| Compound | Space group | Theory | Vibrational free energy at 50 K [meV atom⁻¹] | Vibrational free energy at 100 K [meV atom⁻¹] | Vibrational free energy at 200 K [meV atom⁻¹] | Vibrational free energy at 298 K [meV atom⁻¹] | Vibrational free energy at 600 K [meV atom⁻¹] | Vibrational free energy at 1000 K [meV atom⁻¹] |
|---|---|---|---|---|---|---|---|---|
| ordered Mg0.5Hg0.5Te | No. 160 | r2SCAN+rVV10 | 20 | 11 | -20 | -62 | -236 | -526 |
| FeV2O6 | No. 12 | r2SCAN+U | 74 | 73 | 64 | 49 | -33 | -195 |